Computed values

| formula | space group | method | result |
|---|---|---|---|
| NiCrGe | P$\bar{6}$2m | DFT-r2SCAN | unit cell volume 120.1 Å³; number of formula units Z 3 |
| CdMg$_5$Se$_6$ | Cm | PET-OMat-S (machine-learned potential) | unit cell volume 658.1 Å³; number of formula units Z 2 |
| Zn3FeO4 | Amm2 | r2SCAN+U | unit cell volume (Z = 2) 191.7 Å³ |
| NaCu3ZrSe2S2 | Cmm2 | PET-MAD-S 1.6+D3(BJ) (machine-learned potential) | unit cell volume (18 atoms) 385.6 Å³ |
| Cs2K2AuCl3 | P4/mmm | r2SCAN+SOC | unit cell volume (8 atoms) 314.3 Å³ |
| Ag$_2$GeS$_2$Te | Cmc2$_1$ | DFT-PBEsol | unit cell volume (Z = 4) 582.7 Å³ |
| MoV$_2$N$_3$ | P$\bar{6}$m2 | DFT-r2SCAN | unit cell volume 54.24 Å³; number of atoms in the cell 6; volume per atom 9.040 Å³ |
| orthorhombic FeLuO$_3$ | Pnma | rVV10 | unit cell volume 225.4 Å³; number of formula units Z 4 |